Calculations on silver bismuth ditelluride (R3̄m) with HSE06 with spin–orbit coupling yield a undoped Seebeck coefficient (300 K) of 15 μV/K, a undoped Seebeck coefficient (600 K) of 24 μV/K and a undoped Seebeck coefficient (900 K) of 23 μV/K.
With r²SCAN with spin–orbit coupling, we obtain for n-type conduction in huntite-type erbium aluminium borate a Seebeck coefficient at 600 K (doping 1e+18 per cm³) of -760 μV/K, a Seebeck coefficient at 600 K (doping 1e+19 per cm³) of -562 μV/K, a Seebeck coefficient at 600 K (doping 1e+20 per cm³) of -364 μV/K and a Seebeck coefficient at 600 K (doping 1e+21 per cm³) of -165 μV/K.
With r²SCAN with HSE06 band edges, we obtain for O vacancy in BiZnO3 (R3) (site 9b at 0.01 0.31 0.88, in equilibrium with the phases into which the crystal would decompose) (remark: further charges may be stable) a formation energy with Fermi level at valence band top (charge +2) of -0.60 eV, a formation energy with Fermi level at valence band top (charge 0) of 0.91 eV, a formation energy with Fermi level at valence band top (charge -1) of 2.11 eV and a formation energy with Fermi level at valence band top (charge -2) of 3.12 eV.
Calculations on p-type carriers in lanthanum indium oxide (Imma) with HSE06 with spin–orbit coupling yield a Seebeck coefficient at 900 K (doping 1e+18 per cm³) of 775 μV/K, a Seebeck coefficient at 900 K (doping 1e+19 per cm³) of 576 μV/K, a Seebeck coefficient at 900 K (doping 1e+20 per cm³) of 380 μV/K and a Seebeck coefficient at 900 K (doping 1e+21 per cm³) of 200 μV/K.
With HSE06, we obtain for sodium yttrium oxide (P6₃/mmc) (+2% axial strain along [112̄0] at fixed cross-section) a theoretical smallest direct gap of 5.461 eV, an energy relative to the unstrained cell of 3.876 meV/atom and a uniaxial stress, positive in tension of 4.345 GPa.
Calculations on Ca₃In₄Sc (P4/mmm) with r²SCAN yield a mean Bader basin volume (Ca) of 15.4 Å³, a mean Bader basin volume (Sc) of 13.9 Å³ and a mean Bader basin volume (In) of 38.2 Å³.
Calculations on Au₂BiMg (P4/mmm) with r²SCAN yield a volume of 20.9 Å³/atom.
Calculations on the Ga(Si)–Sn(Si) center in elemental silicon with HSE06 (remark: at or just beyond a band edge in HSE06) yield a transition level below conduction band (+1/0) of 1.11 eV.
With r²SCAN+rVV10, we obtain for C₃₀H₁₈N₆O₄S₁₂ (P1̄) an energy above hull of 295 meV/atom, a cohesive energy of 4.99 eV/atom and a density of 1.77 g/cm³.
With r²SCAN and r²SCAN+rVV10, we obtain for AuTeI (P21/c) a highest polar longitudinal frequency of 184 cm-1.
Calculations on Al₄Mn₅Ta (P4/mmm) with r²SCAN yield a largest spin moment within a sphere of 3.48 μB.
Calculations on Cl₆CsKRh (P312) with r²SCAN+rVV10 yield a hole mass (in the ab plane) of 30 m_e and a hole mass (along c) of 20 m_e.
With r²SCAN shifted to the HSE06 gap, we obtain for YAgF4 (Cmmm) a refractive index at long wavelengths of 1.50, an electronic permittivity of 2.25, a refractive index at 589 nm of 1.51, a birefringence at long wavelengths of 0.049, a birefringence at 589 nm of 0.051 and a Abbe number of 67.
With r²SCAN, we obtain for Pd4Pt (I4/m) a mean spins with what they induce (Pd) of 0.40 μB and a mean spins with what they induce (Pt) of 0.56 μB.
With r²SCAN, we obtain for MoO₆Sb₂ (P1̄) a hole mass (at 11° from [11−1]) of 0.69 m_e, a hole mass (at 12° from [1−10]) of 5.3 m_e and a hole mass (at 10° from [011]) of 7.3 m_e.
Calculations on Li(Cd) in rock-salt cadmium monosulfide (at the defect's most favorable μ limit) with r²SCAN with HSE06 band edges yield a formation energy with Fermi level at valence band top (charge +1) of 0.53 eV and a formation energy with Fermi level at valence band top (charge -1) of 1.03 eV.